Calculated properties

La6Bi3PSe2 (C2/m) by r²SCAN -> volume of the conventional unit cell (Z = 2) 778.5 Å³, volume per atom 32.44 Å³